Formula	Symmetry	Method	Cell volume V (2 atoms) [Å³]
hcp magnesium metal	P6_3/mmc, No. 194	PBE	45.57